Computed values

We ran MS-B86bl on CoV in Pm-3m and found that its net magnetic moment is 1.96 μB/formula unit.
When Ca3BiO3Br3 in R3m is calculated with HSEsol, the total magnetic moment is 0.00 μB/formula unit.
We ran PBEsol on NbVF6 in I4/mmm and found that its total spin moment is 0.00 μB per formula unit.
When NpS2 in Fm-3m is calculated with r2SCAN, the magnetic moment is 3.0 μB/formula unit.
We ran r2SCAN+rVV10 on W2O3Br4 in C2/m and found that its total spin moment per formula unit is 0.00 μB.
We ran r2SCAN on Ba2YAg5Se6 in C2/m and found that its net magnetic moment per f.u. is 0.00 μB.
We ran r2SCAN+U on Mn3V2Si3O12 in Ia-3d (remark: the magnetic order is undecided) and found that its net magnetic moment is 19.0 μB/formula unit.
We ran r2SCAN on monoclinic Rb2KInF6 and found that its magnetic moment is 0.00 μB/formula unit.